Task: estimate the the RPA on formation and cohesion (on PBEsol's orbitals) result for Pd2 Sb1 Sn1 (space group P-6m2).
Answer: cohesive energy in the random-phase approximation 3.73 eV per atom

Q: What does the RPA on formation and cohesion (on PBEsol's orbitals) give for Ca2 N3 P1 (space group Cmce)?
A: The cohesive energy in the random-phase approximation is 4.64 eV per atom and the formation energy in the random phase approximation is -1.16 eV per atom.

Task: estimate the the RPA on formation and cohesion (on PBEsol's orbitals) result for Ge1 Li1 O4 Sc1 (space group Pnma).
Answer: cohesive energy in the random-phase approximation 5.32 eV per atom and formation energy in the random phase approximation -2.69 eV per atom

Task: estimate the the RPA on formation and cohesion (on PBEsol's orbitals) result for Ca1 Co2 Ge2 (space group I4/mmm).
Answer: cohesive energy in the random-phase approximation 3.93 eV per atom

Task: estimate the the RPA on formation and cohesion (on PBE's orbitals) result for half-Heusler ZrCoBi.
Answer: cohesive energy in the random-phase approximation 4.70 eV per atom and formation energy in the random phase approximation -0.52 eV per atom

Task: estimate the the RPA on formation and cohesion (on PBEsol's orbitals) result for As2 Ba1 Sr2 (space group P-3m1).
Answer: cohesive energy in the random-phase approximation 3.35 eV per atom